We ran r²SCAN on Ca3Ni3Zn8 in #71 and found that its DOS at EF is 0.50 per eV per atom.